Calculated properties

C₂₈H₂₄CoN₁₈ [P1̄] by r2SCAN+rVV10 => width of the fully spin-polarized energy window below the VBM 0.45 eV, opposite-spin conduction band edge above the CBM 1.53 eV
Eu₂(HPO₃)₃ [P1̄] by r²SCAN => width of the fully spin-polarized energy window below the VBM 0.21 eV, opposite-spin conduction band edge above the CBM 3.86 eV
AgRhF₅ [C2/c] by r²SCAN => width of the fully spin-polarized energy window below the VBM 0.28 eV, opposite-spin conduction band edge above the CBM 0.81 eV
NaSr3UO6 [R-3c] by r2SCAN+U => width of the fully spin-polarized energy window below the VBM 1.44 eV, opposite-spin conduction band edge above the CBM 0.21 eV
Na₄MnO₄ [P1̄] by r2SCAN+U => width of the fully spin-polarized energy window below the VBM 1.78 eV, opposite-spin conduction band edge above the CBM 1.09 eV
CuU2Si2O10(OH)2·6H2O [P-1] by r2SCAN+U => width of the fully spin-polarized energy window below the VBM 0.00 eV, opposite-spin conduction band edge above the CBM 0.00 eV
Tl₂AcPuS₄ [P2/m] by r2SCAN+rVV10 => width of the fully spin-polarized energy window below the VBM 0.65 eV, opposite-spin conduction band edge above the CBM 0.92 eV
LiCrV(PO₄)₂(OH)₂ [P1] by r2SCAN+U => width of the fully spin-polarized energy window below the VBM 1.00 eV, opposite-spin conduction band edge above the CBM 0.84 eV
K₈Co₃O₈ [C2/m] by r2SCAN+U => width of the fully spin-polarized energy window below the VBM 0.65 eV, opposite-spin conduction band edge above the CBM 0.55 eV
NaNpPo2 [R-3m] by r2SCAN+rVV10 => width of the fully spin-polarized energy window below the VBM 1.15 eV, opposite-spin conduction band edge above the CBM 0.58 eV
NpVF₆ [Fm3̄m] by r2SCAN+U => width of the fully spin-polarized energy window below the VBM 5.21 eV, opposite-spin conduction band edge above the CBM 0.45 eV
MgCr₂Te₄ [Fd3̄m] by r2SCAN+rVV10 => width of the fully spin-polarized energy window below the VBM 0.16 eV, opposite-spin conduction band edge above the CBM 0.57 eV
Ba₂NpSnS₆ [P2₁/c] by r2SCAN+rVV10 => width of the fully spin-polarized energy window below the VBM 0.53 eV, opposite-spin conduction band edge above the CBM 0.27 eV
Cs2LiCmCl6 [Fm-3m] by r2SCAN+rVV10 => width of the fully spin-polarized energy window below the VBM 0.45 eV, opposite-spin conduction band edge above the CBM 1.01 eV
ZnNi₂O₄ [Cm] by r2SCAN+U => width of the fully spin-polarized energy window below the VBM 0.43 eV, opposite-spin conduction band edge above the CBM 0.40 eV
Sr₂InPuO₆ [P2₁/c] by r2SCAN+U => width of the fully spin-polarized energy window below the VBM 0.59 eV, opposite-spin conduction band edge above the CBM 0.49 eV
K₂EuMgSb₂ [Pmc2₁] by r2SCAN+rVV10 => width of the fully spin-polarized energy window below the VBM 0.96 eV, opposite-spin conduction band edge above the CBM 0.06 eV
Tl3MoF6 [R-3m] by r2SCAN+U => width of the fully spin-polarized energy window below the VBM 1.35 eV, opposite-spin conduction band edge above the CBM 0.03 eV
NaSrVF6 [P312] by r2SCAN+U => width of the fully spin-polarized energy window below the VBM 3.53 eV, opposite-spin conduction band edge above the CBM 1.24 eV
MnF₃·3H₂O [P2₁/c] by r2SCAN+U+rVV10 => width of the fully spin-polarized energy window below the VBM 1.52 eV, opposite-spin conduction band edge above the CBM 1.96 eV
Sr₂VCl₆ [P2₁/c] by r2SCAN+U+rVV10 => width of the fully spin-polarized energy window below the VBM 2.28 eV, opposite-spin conduction band edge above the CBM 0.30 eV
Ti3VSb2(PO4)6 [R3] by r2SCAN+U => width of the fully spin-polarized energy window below the VBM 0.74 eV, opposite-spin conduction band edge above the CBM 0.08 eV
BaUI₆ [Cc] by r2SCAN+rVV10 => width of the fully spin-polarized energy window below the VBM 0.55 eV, opposite-spin conduction band edge above the CBM 0.99 eV